Crystal; Method; O 1s chemical shift [eV]; Si 2p chemical shift for the right-hand atom [eV]
F–Si–O–Si(CH2)(O)–F surface dimer (strain ε = +2%); VASP (PBE, half hole); -0.42; 3.09